First-principles data

When NaHf3TaC3S2 (space group R3m) is calculated with r2SCAN meta-GGA, the magnetic moment per formula unit is 0.00 μB.
We ran r2SCAN meta-GGA on Tl2AgCuS2 (space group P21/m) and found that its net magnetisation per formula unit is 0.00 Bohr magnetons.
When Mn2FePd5As (space group I-4m2) is calculated with r2SCAN meta-GGA, the magnetic moment is 0.00 μB/formula unit.
We ran SCAN+rVV10 on ZrFeSb (space group P63mc) (remark: other calculations of this phase find no net moment) and found that its net moment per formula unit is 1.44 μB.
When SrCa2(PO4)2 (space group R-3m) is calculated with HSE06 hybrid DFT, the net moment per formula unit is 0.00 μB.
We ran r²SCAN+rVV10 on LaPt4Ga6 (space group P-6m2) and found that its magnetic moment is 0.00 μB/formula unit.
We ran r²SCANh on Ca2Mg3ZnP4 (space group P-3m1) and found that its net magnetisation per formula unit is 0.00 Bohr magnetons.
When BiCo2BP2O10 (space group P21/m) is calculated with r²SCAN+U, the total magnetic moment is 0.00 μB per formula unit.
When Tl2HgS2 (space group Cmce) is calculated with rev-vdW-DF2, the total spin moment is 0.00 μB per formula unit.
When Fe3Al2Si (space group P-3m1) is calculated with TASK (remark: doubtful; other calculations of this phase find no net moment), the magnetic moment is 1.16 μB/formula unit.
When La3TiAl2O9 (space group P4/mmm) is calculated with r2SCAN meta-GGA (remark: another spin order may be lower), the total magnetic moment is 0.79 μB per formula unit.
We ran r2SCAN meta-GGA on LiBO2 (space group R-3) and found that its net magnetic moment is 0.00 μB per formula unit.